When ordered Y2Te0.5S0.5Se2 [#8] is calculated with r²SCAN, the ΔH_mix relative to Y2SSe2 (C2/m) and Y2TeSe2 (C2/m) is -1.069 meV/atom.